Calculations on CaLaAgTeSe2 [Cmcm, no. 63] with r2SCAN+rVV10 yield a principal EFG component V_zz at the Ag site of 3.54 ×10²¹ V/m², a quadrupole asymmetry parameter for silver of 0.08, a principal EFG component V_zz at the Ca site of -1.54 ×10²¹ V/m², a quadrupole asymmetry parameter for calcium of 0.07, a Ca NQCC (absolute value) of 1.51 MHz and a frequency of the uppermost Ca NQR line of 0.324 MHz. Calculations on AgCu2PdCl6 [P-1] with r2SCAN+U+rVV10 yield a saturation magnetization of 0.056 T and a spin polarization at the Fermi level of 100 %.